1. tetragonal PbTiO₃(100) grown on cubic ZnS(110): r2SCAN+rVV10 with HSE06 band edges hole barrier from PbTiO₃ into ZnS -0.21 eV, electron barrier from ZnS into PbTiO₃ -0.76 eV
2. PbTe(110) grown on rhombohedral Al₂O₃(011̄2), lattice match 3: r2SCAN+rVV10 with HSE06 band edges hole barrier from PbTe into Al₂O₃ 3.26 eV, electron barrier from Al₂O₃ into PbTe -4.55 eV
3. GdVO₄(110) grown on CdBr₂(0001) [4H polytype]: r2SCAN+rVV10 with HSE06 band edges (remark: 4f levels left out) hole barrier from GdVO₄ into CdBr₂ -1.01 eV, electron barrier from CdBr₂ into GdVO₄ -0.44 eV
4. LaScO₃(100) grown on CuInS₂(110): r2SCAN+rVV10 with HSE06 band edges hole barrier from LaScO₃ into CuInS₂ -1.89 eV, electron barrier from CuInS₂ into LaScO₃ 2.76 eV
5. TiO₂(112) [I4₁/amd] grown on ZnGeAs₂(100): r2SCAN+rVV10 with HSE06 band edges hole barrier from TiO₂ into ZnGeAs₂ -3.32 eV, electron barrier from ZnGeAs₂ into TiO₂ -0.750 eV
6. CuGaTe₂(110) grown on InP(110): r2SCAN+rVV10 hole barrier from CuGaTe₂ into InP 0.86 eV
7. NdOCl(001) grown on Ge(100): r2SCAN+rVV10 with HSE06 band edges (remark: 4f levels left out) hole barrier from NdOCl into Ge -2.42 eV, electron barrier from Ge into NdOCl 2.85 eV
8. P63mc CdS(11-20) on P-4m2 AlGaAs2(100) [zincblende (110)]: r2SCAN+rVV10 with HSE06 band edges hole barrier from CdS into AlGaAs₂ -1.24 eV, electron barrier from AlGaAs₂ into CdS -0.80 eV
9. ZnCr₂O₄(111) grown on Sc₂O₂S(0001): r2SCAN+rVV10 with HSE06 band edges hole barrier from ZnCr₂O₄ into Sc₂O₂S -0.19 eV, electron barrier from Sc₂O₂S into ZnCr₂O₄ 0.82 eV
10. AlF₃(011̄2) grown on SrO₂(001): r2SCAN+rVV10 with HSE06 band edges hole barrier from AlF₃ into SrO₂ -7.69 eV, electron barrier from SrO₂ into AlF₃ -1.65 eV
11. ZnGeP₂(110) grown on CuGaS₂(110): HSE06 hybrid DFT (remark: not checked against measurements) hole barrier from ZnGeP₂ into CuGaS₂ 0.31 eV, electron barrier from CuGaS₂ into ZnGeP₂ -0.01 eV
12. cubic C(110) grown on As₂Se₃(010), lattice match 2: r2SCAN+rVV10 with HSE06 band edges hole barrier from C into As₂Se₃ -1.19 eV, electron barrier from As₂Se₃ into C 2.15 eV
13. SrMg₂Sb₂(0001) grown on monoclinic ZrO₂(110): r2SCAN+rVV10 with HSE06 band edges hole barrier from SrMg₂Sb₂ into ZrO₂ 3.87 eV, electron barrier from ZrO₂ into SrMg₂Sb₂ -0.0415 eV
14. hexagonal CdS(112̄0) grown on BeS(110): r2SCAN+rVV10 with HSE06 band edges hole barrier from CdS into BeS 0.0737 eV, electron barrier from BeS into CdS -1.81 eV
15. Fm-3m CdO(100) on R-3m La2GeI2(0001): r2SCAN+rVV10 with HSE06 band edges hole barrier from CdO into La₂GeI₂ -0.49 eV, electron barrier from La₂GeI₂ into CdO -0.24 eV
16. I4/m Ga2Te5(121) on P42/ncm AuBr(001): r2SCAN+rVV10 with HSE06 band edges hole barrier from Ga₂Te₅ into AuBr 0.07 eV, electron barrier from AuBr into Ga₂Te₅ -0.93 eV
17. Fm-3m RbF(100) on I4/mmm K2MgH4(001): r2SCAN+rVV10 with HSE06 band edges hole barrier from RbF into K₂MgH₄ -3.72 eV, electron barrier from K₂MgH₄ into RbF -0.582 eV
18. AgAlO₂(101̄0) grown on CuInSe₂(110): r2SCAN+rVV10 with HSE06 band edges hole barrier from AgAlO₂ into CuInSe₂ -1.58 eV, electron barrier from CuInSe₂ into AgAlO₂ 0.560 eV
19. InGaP₂(001) [zincblende (100)] grown on BeTe(100), lattice match 2: r2SCAN+rVV10 with dielectric-dependent hybrid r2SCAN band edges (remark: not checked against measurements) hole barrier from InGaP₂ into BeTe -0.36 eV, electron barrier from BeTe into InGaP₂ -1.19 eV
20. I4/mmm Na4OI2(001) on I4/mmm Ba2ZrO4(001): r2SCAN+rVV10 with HSE06 band edges hole barrier from Na₄OI₂ into Ba₂ZrO₄ -0.34 eV, electron barrier from Ba₂ZrO₄ into Na₄OI₂ -1.22 eV
21. PtS(001) grown on MgO(100): r2SCAN+rVV10 with HSE06 band edges hole barrier from PtS into MgO 0.169 eV, electron barrier from MgO into PtS -4.96 eV
22. MgO(100) grown on Cu₂ZnSiS₄(010): r2SCAN+rVV10 with HSE06 band edges hole barrier from MgO into Cu₂ZnSiS₄ -0.719 eV, electron barrier from Cu₂ZnSiS₄ into MgO 3.27 eV
23. PdSe₂(001) grown on InP(100): r2SCAN+rVV10 with HSE06 band edges hole barrier from PdSe₂ into InP 0.179 eV
24. Cs₂S(001) grown on Sr₃Ti₂O₇(001): r2SCAN+rVV10 with HSE06 band edges hole barrier from Cs₂S into Sr₃Ti₂O₇ 0.996 eV, electron barrier from Sr₃Ti₂O₇ into Cs₂S 0.761 eV
25. Cmcm BaCu4S3(011) on F-43m GaAs(110): r2SCAN+rVV10 with HSE06 band edges hole barrier from BaCu₄S₃ into GaAs 0.0277 eV, electron barrier from GaAs into BaCu₄S₃ -0.412 eV
26. F-43m ZnS(110) on R-3m RbYS2(10-11): r2SCAN+rVV10 with HSE06 band edges hole barrier from ZnS into RbYS₂ 0.142 eV, electron barrier from RbYS₂ into ZnS 0.326 eV
27. PdSe₂(001) grown on Te(101̄0): r2SCAN+rVV10 with HSE06 band edges hole barrier from PdSe₂ into Te -0.403 eV
28. CuBr(110) grown on ZnSiAs₂(110): r2SCAN+rVV10 (remark: this method missed its lab check) hole barrier from CuBr into ZnSiAs₂ 0.25 eV, electron barrier from ZnSiAs₂ into CuBr -0.21 eV
29. P63mc BeO(10-10) on R-3m Sr2NBr(10-14): r2SCAN+rVV10 with HSE06 band edges hole barrier from BeO into Sr₂NBr -3.21 eV, electron barrier from Sr₂NBr into BeO 3.50 eV
30. AlInP₂(112) [zincblende (110)] grown on SiGe(110), lattice match 2: HSE06 hybrid DFT (remark: not checked against measurements) hole barrier from AlInP₂ into SiGe -0.92 eV
31. CdSnP₂(100) grown on CdSnAs₂(100), lattice match 2: r2SCAN+rVV10 with HSE06 band edges (remark: not checked against measurements) hole barrier from CdSnP₂ into CdSnAs₂ -0.44 eV, electron barrier from CdSnAs₂ into CdSnP₂ 0.57 eV
32. CaCl₂(010) grown on SrAu₂O₄(100): r2SCAN+rVV10 with HSE06 band edges hole barrier from CaCl₂ into SrAu₂O₄ -0.763 eV, electron barrier from SrAu₂O₄ into CaCl₂ 3.15 eV